At the HSE06 with spin-orbit coupling where it matters, at 300 K level, Ca$_{4}$N$_{2}$S [Cmcm] shows a HSE06 hole DOS mass of 2.14 mₑ.